First-principles data

According to r²SCAN+rVV10, KPdAs (space group C2/m) has an E<sub>f</sub> of -0.50 eV atom⁻¹.
According to r2SCAN, C14 Laves phase CsNa2 (space group P63/mmc) has an ε″ (interband, 0.5 eV) of 37, an ε″ (interband, 0.75 eV) of 25, an ε″ (interband, 1 eV) of 13, an ε″ (interband, 1.25 eV) of 6.3, an ε″ (interband, 1.5 eV) of 3.5 and an ε″ (interband, 2 eV) of 1.8.
According to r²SCAN+rVV10, Ca<sub>3</sub>SbO (space group #221) has a magnetic moment per atom of 0.00 μB/atom.
According to r²SCAN+U, FrMnMo<sub>2</sub>O<sub>8</sub> (space group #12) has a maximum sphere-projected spin moment of 3.33 μB.